When holes in Ag2SnTe3 in Cmc21 is calculated with r2SCAN with spin–orbit coupling (remark: The undoped crystal's own electrons and holes change the coefficient by 10 μV/K or more up to 10¹⁸ per cm³ at 300 K, up to 10¹⁹ at 600 K and up to 10²⁰ at 900 K, and the second set's often at heavier doping and lower temperature too. Those values, of which some even have their sign reversed, hang on the gap, and on giving electrons and holes the same relaxation time. r2SCAN usually makes a gap too narrow. HSE06 gives these bands a gap of 0.38 eV), the (S²σ/τ)_max at T = 300 K is 4.2 ×10¹⁰ W/(m K² s), the (S²σ/τ)_max at T = 600 K is 13 ×10¹⁰ W/(m K² s) and the (S²σ/τ)_max at T = 900 K is 23 ×10¹⁰ W/(m K² s).